Calculated properties

Mn5SnO8 (space group C2); r²SCAN+U; net magnetization: 0.0 μB/atom
tetragonal CuMg₂InSe₄ (space group #121); r²SCAN+rVV10; net magnetization: 0.0 μB/atom
orthorhombic TiCu₆Al₆ (space group #71); r²SCAN; net magnetization: 0.0 μB/atom
monoclinic Fe₃Mn₂Pt₄Cu₃ (space group #10); GGA-PBEsol; net magnetization: 0.9 μB/atom
C6H14Cr3N2O10 (space group P-1); r²SCAN+U+rVV10; net magnetization: 0.0 μB/atom
rhombohedral NaBa₃SbO₆ (space group #167); r²SCAN; net magnetization: 0.0 μB/atom
orthorhombic Sc₃As₂S (space group #71); r²SCAN; net magnetization: 0.0 μB/atom
tetragonal NdPt₂Ge₂ (space group #139); GGA-PBEsol; net magnetization: 0.7 μB/atom
monoclinic Cu₂CdGeTe₂S₂ (space group #5); r²SCAN; net magnetization: 0.0 μB/atom
rhombohedral FeAuO₂ (space group #166); r²SCAN+U; net magnetization: 0.0 μB/atom
monoclinic Ag₈Mg₃Ga₄IrF₂₈ (space group #6); r²SCAN; net magnetization: 0.0 μB/atom
tetragonal Mn₃Ni (space group #129); r²SCAN; net magnetization: 0.0 μB/atom
orthorhombic Fe₃RhPd₄ (space group #51); r²SCAN; net magnetization: 1.5 μB/atom
rhombohedral PbMoF₆ (space group #166), keeping the BaMoF₆ lattice; TASK; net magnetization: 0.2 μB/atom
BaAg2CuV2O8 (space group P-1); r²SCAN; net magnetization: 0.0 μB/atom
KTa3O8 (space group Cmcm); r²SCAN; net magnetization: 0.0 μB/atom